Calculated properties

Task: estimate the PBEsol+D3 result for CdSnBr6 [P3] (remark: doubtful: it includes the strain energy of another functional's geometry).
Answer: ΔE vs. R-3 order 30.15 meV/atom